Simulation summary

SrPuO2(TeO3)2 (C2/m, no. 12) by r²SCAN+rVV10 => mean Bader charge (Sr) 1.69 e, mean Bader charge (Pu) 2.74 e, mean Bader charge (Te) 2.37 e, mean Bader charge (O) -1.14 e
GaZrSbO6 (P42nm, no. 102) by DFT-r2SCAN => mean phonon frequency (Ga) 216 cm-1, mean phonon frequency (Zr) 219 cm-1, mean phonon frequency (Sb) 240 cm-1, mean phonon frequency (O) 461 cm-1
SrPtAuBi2 (P21/m, no. 11) by r²SCAN+rVV10 => energy of formation -0.57 eV/atom
amorphous Si47B34P19 oxide by r²SCAN+rVV10 (remark: a learned potential made the glass) => density 2.16 g/cm³
TiNbRu2 (Fm-3m, no. 225) by DFT-r2SCAN => energy of formation -0.53 eV/atom
melt-quenched amorphous SnO2–MgO–In2O3 (59.8 mol% SnO2, 31.5 mol% MgO, 8.7 mol% In2O3) by DFT-r2SCAN (remark: a learned potential made the glass) => static dielectric constant 13.420
ZnB2Se4 (I-4, no. 82), (102) slab by DFT-r2SCAN => surface energy 0.42 J/m2
indium sulfide (Cmc21, no. 36) by r²SCAN+rVV10 and r²SCAN => strongest Raman line 106 cm-1, strongest Raman line percent of area 24, strongest Raman line efficiency 1000 ×10⁻⁹ per cm per sr, total Raman efficiency 4400 ×10⁻⁹ per cm per sr, mean electronic permittivity 6.24; vs measured: In2S3 (I41/amd): electronic permittivity 6.5
hydroxylborite (Mg3(BO3)(OH)3) by DFT-r2SCAN => energy of formation -2.29 eV/atom
Ti2Rh2SbAs (Pm), O on As's site, site 1a at 0.25 0 0.24, in the growth that favours it most by r²SCAN with HSE06 band edges (remark: further charges may be stable) => formation energy with Fermi level in mid gap 4.70 eV
Sc2TaCo2 (Immm, no. 71) by DFT-r2SCAN => nearest neighbours (Co–Co) 2.23 Å, nearest neighbours (Ta–Co) 2.43 Å, nearest neighbours (Sc–Co) 2.82 Å
BaZnSnS4 (Fdd2, no. 43), V_{Zn}, site 16b at 0.07 0.13 0.21, in the growth that favours it most by r²SCAN+rVV10 with HSE06 band edges (remark: further charges may be stable) => formation energy with Fermi level at valence band top (charge +2) 0.32 eV, formation energy with Fermi level at valence band top (charge 0) 2.01 eV, formation energy with Fermi level at valence band top (charge -1) 3.21 eV, formation energy with Fermi level at valence band top (charge -2) 4.87 eV